AFQMC on cohesion (with the RPA's size correction) gives MgAl₂O₄ (magnesium aluminum oxide) (Cmcm) a cohesive energy by AFQMC of 6.03 eV per atom and a share of the cohesive energy that comes from correlation of 30 %. Experiment gives MgAl2O4 (Fd-3m) a cohesive energy of 6.101 eV per atom.